First-principles data

Compound & Space group & Method & Result \\
\hline
Ge1 Hf2 Ni1 Si1 & C2/m, no. 12 & r²SCAN & V$_{zz}$ at the Ni nucleus 2.32 ×10²¹ V/m²; η of the EFG at Ni 0.34; magnitude of C$_Q$(Ni) 9.07 MHz; frequency of the uppermost Ni NQR line 4.62 MHz; V$_{zz}$ at the Ge nucleus 7.89 ×10²¹ V/m²; η of the EFG at Ge 0.26 \\
Bi3 Ca2 Pd2 & C2/m, no. 12 & r2SCAN+rVV10 & V$_{zz}$ at the Ca nucleus 1.47 ×10²¹ V/m²; η of the EFG at Ca 0.57; magnitude of C$_Q$(Ca) 1.45 MHz; frequency of the uppermost Ca NQR line 0.300 MHz; V$_{zz}$ at the Pd nucleus 2.03 ×10²¹ V/m²; η of the EFG at Pd 0.95 \\
Ba1 Be1 N3 Np1 & P$\bar{1}$, no. 2 & r²SCAN & V$_{zz}$ at the Ba nucleus -15.6 ×10²¹ V/m²; η of the EFG at Ba 0.38; magnitude of C$_Q$(Ba) 89.0 MHz; frequency of the uppermost Ba NQR line 45.5 MHz; V$_{zz}$ at the Be nucleus 0.94 ×10²¹ V/m²; η of the EFG at Be 0.59 \\
Cu1 Mg8 Rh2 & C2/m, no. 12 & r²SCAN & V$_{zz}$ at the Rh nucleus -0.87 ×10²¹ V/m²; η of the EFG at Rh 0.85; V$_{zz}$ at the Cu nucleus -1.76 ×10²¹ V/m²; η of the EFG at Cu 1; magnitude of C$_Q$(Cu) 9.35 MHz; frequency of the uppermost Cu NQR line 5.40 MHz \\
Tl3CaCu2F9 & C2 & r2SCAN+U & V$_{zz}$ at the Ca nucleus -0.66 ×10²¹ V/m²; η of the EFG at Ca 0.85; magnitude of C$_Q$(Ca) 0.655 MHz; frequency of the uppermost Ca NQR line 0.129 MHz; V$_{zz}$ at the Cu nucleus -24.0 ×10²¹ V/m²; η of the EFG at Cu 0.42 \\
Ba2 Sb1 Sn3 & Fmmm, no. 69 & r²SCAN & V$_{zz}$ at the Sb nucleus -25.1 ×10²¹ V/m²; η of the EFG at Sb 0.05; magnitude of C$_Q$(Sb) 330 MHz; frequency of the uppermost Sb NQR line 98.8 MHz \\
Ti2AgAl & P4/mmm & r²SCAN & V$_{zz}$ at the Al nucleus -2.30 ×10²¹ V/m²; η of the EFG at Al 0.00; magnitude of C$_Q$(Al) 8.16 MHz; frequency of the uppermost Al NQR line 2.45 MHz \\
TiIrCu & Cmcm & r²SCAN & V$_{zz}$ at the Ti nucleus 2.58 ×10²¹ V/m²; η of the EFG at Ti 0.21; magnitude of C$_Q$(Ti) 15.4 MHz; frequency of the uppermost Ti NQR line 3.29 MHz; V$_{zz}$ at the Cu nucleus 4.08 ×10²¹ V/m²; η of the EFG at Cu 0.03 \\
Ag2 Rh1 Y8 & C2/m, no. 12 & r²SCAN & V$_{zz}$ at the Rh nucleus -6.67 ×10²¹ V/m²; η of the EFG at Rh 0.40; V$_{zz}$ at the Ag nucleus -8.99 ×10²¹ V/m²; η of the EFG at Ag 0.53 \\
Ag2 Ba1 Se6 Te2 & P$\bar{1}$, no. 2 & r2SCAN+rVV10 & V$_{zz}$ at the Ag nucleus -10.2 ×10²¹ V/m²; η of the EFG at Ag 0.28; V$_{zz}$ at the Ba nucleus 6.66 ×10²¹ V/m²; η of the EFG at Ba 0.91; magnitude of C$_Q$(Ba) 38.0 MHz; frequency of the uppermost Ba NQR line 21.4 MHz \\
Al5 Ga4 & Cmmm, no. 65 & r²SCAN & V$_{zz}$ at the Ga nucleus -2.17 ×10²¹ V/m²; η of the EFG at Ga 0.35; magnitude of C$_Q$(Ga) 8.96 MHz; frequency of the uppermost Ga NQR line 4.57 MHz \\
As2 Co1 Ir1 Sr1 & I$\bar{4}$m2, no. 119 & r²SCAN & V$_{zz}$ at the As nucleus 0.77 ×10²¹ V/m²; magnitude of C$_Q$(As) 5.79 MHz; frequency of the uppermost As NQR line 3.26 MHz \\
F6 Pu1 Rb1 Tl1 & P$\bar{3}$1c, no. 163 & r2SCAN+U & V$_{zz}$ at the Rb nucleus 3.74 ×10²¹ V/m²; η of the EFG at Rb 0.28; magnitude of C$_Q$(Rb) 12.1 MHz; frequency of the uppermost Rb NQR line 6.11 MHz; V$_{zz}$ at the Tl nucleus 9.88 ×10²¹ V/m²; η of the EFG at Tl 0.16 \\
Au1 Cu1 S4 & P2$_1$/m, no. 11 & r²SCAN & V$_{zz}$ at the Cu nucleus -2.74 ×10²¹ V/m²; η of the EFG at Cu 0.12; magnitude of C$_Q$(Cu) 14.6 MHz; frequency of the uppermost Cu NQR line 7.32 MHz \\
C20 F8 I2 O2 & P2$_1$/c, no. 14 & r2SCAN+rVV10 & V$_{zz}$ at the O nucleus -17.9 ×10²¹ V/m²; η of the EFG at O 0.34; magnitude of C$_Q$(O) 11.1 MHz; frequency of the uppermost O NQR line 3.26 MHz; V$_{zz}$ at the I nucleus 122 ×10²¹ V/m²; η of the EFG at I 0.26 \\
Br3 I3 K8 O1 & R$\bar{3}$m, no. 166 & r2SCAN+rVV10 & V$_{zz}$ at the O nucleus -0.085 ×10²¹ V/m²; η of the EFG at O 0.00; magnitude of C$_Q$(O) 0.053 MHz; frequency of the uppermost O NQR line 0.016 MHz; V$_{zz}$ at the I nucleus 5.17 ×10²¹ V/m²; η of the EFG at I 0.52 \\